Simulation summary

Crystal	Space group	Functional	Energy above the hull (EAH) [meV/atom]	Cohesive energy E_c [eV atom⁻¹]	DOS at the Fermi level [per eV per atom]	γ_band [mJ/(mol K²)]	ρ [g/cm^3]
CaCu2P2	I4/mmm, No. 139	r²SCAN	20	3.98	0.24	2.85	4.90